Q: What does r2SCAN+U+rVV10 give for tetragonal Tl2WOCl5 [I4mm, #107]?
A: The W-site μ_spin magnitude (incl. SOC) is 0.32 μ_B.

Task: estimate the DFT (r2SCAN) result for NaCoPu2O8 [Cmmm].
Answer: Co-site μ_spin magnitude (incl. SOC) 2.55 μ_B and Pu-site μ_spin magnitude (incl. SOC) 1.46 μ_B